formula & symmetry & functional & remark & result \\
\hline
Tl2PbGeI6 & R3 & r2SCAN & - & net moment 0.00 μB/formula unit \\
CrPt4 & I4/m & MS0 & not the ground state & net magnetic moment 2.35 μB/formula unit \\
antifluorite K2PtCl6 & Fm-3m & vdW-DF-cx & - & total spin moment per formula unit 0.00 μB \\
Mn3Fe4 & I4/mmm & r²SCAN+rVV10 & - & magnetic moment 12.37 μB per formula unit \\
ZrSi2-type LuGe2 & - & r2SCAN & - & net magnetic moment per f.u. 0.00 Bohr magnetons \\
AgIn8Al7O24 & P-6m2 & HSEsol & - & total spin moment per formula unit 0.00 μB \\
NpSn2S4 & Cmmm & r²SCAN+rVV10 & - & total spin moment 0.00 μB per formula unit \\
W3FeB4 & Pmm2 & r2SCAN & - & magnetic moment 0.00 μB per formula unit \\
VPt4Se8Te2 & P3m1 & r²SCAN+D3(BJ) & another spin order may be lower & net magnetic moment 1.44 μB/formula unit \\
Sr2Bi2O2S3 & C2/m & r2SCAN & - & total spin moment per formula unit 0.00 μB \\
WMoO4 & P21/c & r²SCAN+U & - & net moment per formula unit 4.00 μB \\
Ba2Cu2Te & R-3m & r2SCAN & - & magnetic moment 0.00 μB/formula unit \\